First-principles data

crystal	space group	method	unit cell volume (Z = 1) [Å³]	volume per atom [Å³]
B1 Ga2 La1 Ru2	P4/mmm	DFT-r2SCAN	99.18	16.53